Ti5Sb (Cmmm) was studied in r2SCAN+SOC, where its volume of the conventional unit cell equals 212.2 Å³ and its number of formula units Z equals 2. TaW6Co (P4/mmm) was studied in PBEsol, where its conventional cell volume equals 122.8 Å³ and its number of formula units Z equals 1. Within r2SCAN, MgFeGe4 (I4/mcm) is found to have a unit cell volume of 394.6 Å³ and a number of atoms in the cell of 24. Within PBE, Pr3Co11B4 (P6/mmm) is found to have a volume of the conventional unit cell of 223.4 Å³, a number of atoms in the cell of 18 and a volume per atom of 12.41 Å³. Within r2SCAN, Hf15RuSi16 (Cm) is found to have a unit cell volume (64 atoms) of 1071 Å³ and a volume per atom of 16.73 Å³. LaMn2Al5 (I4/mmm) was studied in r2SCAN, where its conventional cell volume (16 atoms) equals 288.4 Å³. Sc2Fe2CSn2 (C2/m) was studied in PET-OMat-S (machine-learned potential), where its cell volume V (14 atoms) equals 236.1 Å³. Mg2Nb2O7 (C2/m) was studied in PBEsol, where its unit cell volume (22 atoms) equals 295.6 Å³. Within vdW-DF-cx, SnSe (P21/m) is found to have a conventional cell volume of 311.8 Å³ and a number of formula units Z of 6. Cd5SSe2Te2 (R3m) was studied in LDA, where its cell volume (hexagonal axes) equals 688.4 Å³ and its number of formula units Z equals 3. Ga5AlAs2Sb4 (P3m1) was studied in r2SCAN, where its volume of the unit cell (Z = 1) equals 323.2 Å³. Within HSE06+D3, SnO2 (Pbca) is found to have a unit-cell volume (Z = 8) of 255.4 Å³. Within r2SCAN, LaTcAsO (P4/nmm) is found to have a unit cell volume of 148.2 Å³, a number of atoms in the cell of 8 and a volume per atom of 18.52 Å³. Within LDA, ZrWIr6 (P4/mmm) is found to have a conventional cell volume of 116.2 Å³ and a number of atoms in the cell of 8. SmMn2Pd9 (R-3m) was studied in PBE, where its conventional cell volume (hexagonal axes, 36 atoms) equals 629.3 Å³ and its volume per atom equals 17.48 Å³. HfZrFeSi2 (C2/m) was studied in r2SCAN, where its unit-cell volume equals 319.6 Å³ and its number of atoms in the cell equals 20.